crystal & space group & system & functional & p-type Seebeck coefficient S (10¹⁹ cm⁻³, 900 K, AMSET) [μV/K] & AMSET-calculated p-type power factor maximized over carrier concentration at 900 K [μW/(cm K²)] & doping-optimised p-type AMSET power factor along the most favourable axis at 900 K [μW/(cm K²)] & ratio of the maximum p-type power factor along the best axis to the worst-axis power factor at the same carrier concentration (AMSET, 900 K) & maximum p-type thermoelectric figure of merit at 900 K (assumed κ_L) \\
\hline
Cd₃BeS₄ & Pmn2₁ & temperature: 900, bands: hse06, carriers: holes, doping: 19 & AMSET without the carriers' screening of phonons (r2SCAN's bands fitted to HSE06's, with spin-orbit coupling) & 507 & 7.6 & 8.0 & 1.1 & 0.51 \\
ThCoSb & F-43m & temperature: 900, bands: hse06, carriers: holes, doping: 19 & AMSET without the carriers' screening of phonons (r2SCAN's bands fitted to HSE06's, with spin-orbit coupling) & 589 & 63.6 & 63.6 & 1.0 & 2.38 \\